Calculated properties

| Compound | Space group | Case | Method | Remark | Result | expt. |
|---|---|---|---|---|---|---|
| nickelphosphide (Ni3P) | - | - | AM05 | - | theoretical VBM–CBM gap 0.0 eV | band gap 0 eV (a metal, no gap) |
| Sr3Pd8In | R3m | - | r2SCAN meta-GGA | - | incompressibility 96 GPa | - |
| Na3La3SnS8 | R-3m | - | HSE06 hybrid DFT | - | theoretical minimum direct energy gap 1.84 eV; bandgap calculated with spin–orbit coupling (SOC) 1.78 eV; theoretical lowest direct energy gap with spin–orbit effects 1.78 eV | - |
| TiVMoMn | F-43m, cubic | - | r2SCAN meta-GGA | - | Drude plasma frequency 5.34 eV; RMS Fermi velocity 4.07 ×10⁵ m/s; ρλ 7.56 ×10⁻¹⁶ Ω m²; spin polarisation of the current -26 % | - |
| Li3ZrV2S6 | C2/m | - | HSE06 hybrid DFT | - | theoretical minimum direct energy gap 1.13 eV | - |
| LaPd4Al2 | I4/mmm | - | MACE-MPA-0 (machine-learned potential) | - | formation energy from the elements -0.8 eV per atom | - |
| Zr6N6TeS2 | P-31m, trigonal | - | AM05 | - | theoretical Eg^dir 0.192 eV | - |
| ordered RhSn0.5Si0.5 | Pmmn, orthorhombic | - | r2SCAN meta-GGA | - | Rh 4d partial density of states at the Fermi level per eV per Rh atom 0.27; Sn 5s partial density of states at the Fermi level per eV per Sn atom 0.046; Sn 5p partial density of states at the Fermi level per eV per Sn atom 0.24; Si 3p partial density of states at the Fermi level per eV per Si atom 0.16 | - |
| AgCoO2 | P6_3/mmc, hexagonal | - | r2SCAN+U | - | square root of the per-axis mean-square displacement (MSD) of Ag at 298 K 0.075 angstrom; square root of the per-axis mean-square displacement (MSD) of Co at 298 K 0.054 angstrom; square root of the per-axis mean-square displacement (MSD) of O at 298 K 0.066 angstrom | - |
| AuC6F5 | Cmcm, orthorhombic | - | HSE06+D3(BJ) | doubtful: it includes the strain energy of another functional's geometry | formation energy from the elements -0.6 eV per atom | - |
| Ti2Pd3 | Cmcm, orthorhombic | - | r2SCAN meta-GGA | - | Drude plasma frequency in the a direction 2.7 eV; ωp (E ∥ b) 3.1 eV; plasma energy along the c axis 3.3 eV | - |
| Na3MnSc2Se6 | C2/m, monoclinic | - | r2SCAN meta-GGA | - | μ_Mn 3.93 μ_B | - |
| MgNb2O6 | Pbcn, orthorhombic | point defect Al_Mg | r2SCAN with HSE06 band edges | further charges may be stable | no. of unpaired e⁻ (charge +1) 0.00; no. of unpaired e⁻ (charge 0) 1 | - |
| Cs2Li2SiO4 | P-1, triclinic | - | r2SCAN with spin–orbit coupling | - | energy separation of the spin-split valence bands 0.00 meV; linear-in-k valence-band spin-splitting parameter 0.00 eV Å; spin-orbit-induced spin splitting in the conduction band 0.00 meV; spin-splitting coefficient αCB 0.00 eV Å | - |
| L12 VPd3 | - | point defect Al_Pd, 1 of 24 replaced | PBEsol+DMFT | - | largest local d moment surviving at long times in the paramagnet 2.001 μ_B; max. d-shell μ_inst 2.567 μ_B | - |
| F-43m CuBr(110) on F-43m CdS(110) | - | - | r2SCAN+rVV10 with dielectric-dependent hybrid r2SCAN band edges | not checked against measurements | valence band offset of the film with respect to the substrate 1.00 eV; conduction band offset of the film with respect to the substrate 1.07 eV | - |
| SrNiCu3 | Cmcm, orthorhombic | - | r2SCAN meta-GGA | - | volume per atom 16 A^3/atom | - |
| fluorite CdF2 | - | - | r2SCAN meta-GGA | - | shear modulus 35 GPa; elastic modulus (E) 94 GPa | shear modulus 32.62 GPa (fluorite, 295 K, Hill average of single-crystal constants, ultrasonic pulse) |
| Fm-3m Pt(100)/Fm-3m SrS(100) stack | - | - | r2SCAN+rVV10 | - | shortest interfacial contact distance 2.34 angstrom; interface dipole barrier 2.56 eV | - |
| Y4NiSeS2 | P2/m, monoclinic | - | r2SCAN meta-GGA | - | 4d-projected electron count per Y site in the occupied bands 2.1; centroid of the occupied Y 4d PDOS (EF = 0) -2.94 eV; 3d-projected electron count per Ni site in the occupied bands 8.9; centroid of the occupied Ni 3d PDOS (EF = 0) -1.86 eV; 4p-projected electron count per Se site in the occupied bands 4.6; centroid of the occupied Se 4p PDOS (EF = 0) -4.73 eV | - |
| ordered CaZnSi0.5Ge0.5 | P-6m2, hexagonal | point defect V_Ge⁰, 24 atoms/cell | r2SCAN meta-GGA | - | average outward breathing displacement of the defect's nearest neighbours -0.064 angstrom; maximum host-atom displacement Δr_max 0.064 angstrom | - |
| Co(0001)/α-cristobalite-type SiO2(001) interface | - | - | r2SCAN+rVV10 | - | interlayer distance at the interface 1.55 angstrom | - |
| P4/nmm TaMoN(001) on I4/mcm Zr2Ni(101) | - | - | r2SCAN+rVV10 | - | separation work 3.17 J/m2; shortest interfacial contact distance 2.11 angstrom; ΔΦ (film relative to the substrate) -0.66 eV | - |
| Sr3ZnMg3Si2 | P-62m, hexagonal | constrained to the Sr3ZnAl3Si2 lattice | DFT-LDA | - | N(E) within ~0.2 eV of EF 0.719 states/eV per atom | - |